DFT results

r²SCAN+D4 gives (SCl3)(BF4) in P-1 a unit cell volume (18 atoms) of 321.3 Å³. r2SCAN gives GdTe2 in P4/nmm a conventional cell volume of 178.7 Å³, a number of formula units Z of 2 and a volume per atom of 29.78 Å³. SevenNet-l3i5+D3(BJ) (machine-learned potential) gives TaNbP2 in Imm2 a volume of the conventional unit cell (8 atoms) of 124.3 Å³ and a volume per atom of 15.54 Å³. HSE06 predicts that 2H-GaAs has a conventional cell volume (4 atoms) of 91.76 Å³. AM05 gives LiGe2H3O5 in P1 a conventional cell volume of 139.8 Å³ and a number of formula units Z of 1. PBE predicts that 211 MAX phase Nb2AlC has a cell volume V of 117.4 Å³ and a number of formula units Z of 2. r2SCAN gives Ba2La3As4 in P-3m1 a unit cell volume of 329.7 Å³, a number of atoms in the cell of 9 and a volume per atom of 36.63 Å³. r2SCAN predicts that scheelite-type LiLuF4 has a cell volume V (24 atoms) of 274.4 Å³. r2SCAN gives ThRhZn in Pnma a conventional cell volume of 241.0 Å³, a number of atoms in the cell of 12 and a volume per atom of 20.08 Å³. HSE06 predicts that TiTaSi in I4/mmm has a unit cell volume (12 atoms) of 197.1 Å³ and a volume per atom of 16.43 Å³. PBEsol predicts that HfZr2C3 in P-3m1 has a conventional cell volume (Z = 1) of 75.32 Å³. PBEsol predicts that WO3 in P4/nmm has a conventional cell volume of 111.5 Å³ and a number of formula units Z of 2. rSCAN gives TaGe in F-43m a cell volume of 197.6 Å³, a number of atoms in the cell of 8 and a volume per atom of 24.70 Å³. PBEsol gives Nb4Ru8Li3In in Pm-3m a volume of the conventional unit cell of 228.8 Å³ and a number of formula units Z of 1. PBEsol predicts that Cd6Te5Se in Cm has a unit cell volume (Z = 2) of 794.5 Å³. r2SCAN predicts that Ag8In in I4/mmm has a unit cell volume of 319.5 Å³ and a number of formula units Z of 2. PET-OMat-S (machine-learned potential) gives HfTi2VO8 in P2 a unit-cell volume (Z = 1) of 147.6 Å³ and a volume per atom of 12.30 Å³. r2SCAN predicts that Ti2GaSnC in R3m has a conventional cell volume (hexagonal axes) of 238.9 Å³ and a number of formula units Z of 3. PBE gives L11 NiCu in R-3m a unit-cell volume (hexagonal axes) of 67.96 Å³ and a number of atoms in the cell of 6. SevenNet-0 (machine-learned potential) gives CoPd in Pmma a volume of the conventional unit cell (Z = 2) of 53.85 Å³. r2SCAN predicts that Sc3CSb in Cmmm has a unit cell volume (20 atoms) of 377.8 Å³ and a volume per atom of 18.89 Å³. r2SCAN predicts that Nb5Te4 in I4/m has a unit cell volume (Z = 2) of 399.6 Å³ and a volume per atom of 22.20 Å³. PET-OMat-S (machine-learned potential) predicts that MoCr2Pb6 in C222 (remark: not the ground state) has a unit cell volume of 445.4 Å³ and a number of formula units Z of 2. r²SCAN+D3(BJ) gives In2Se5 in Cc a unit cell volume (Z = 4) of 778.6 Å³.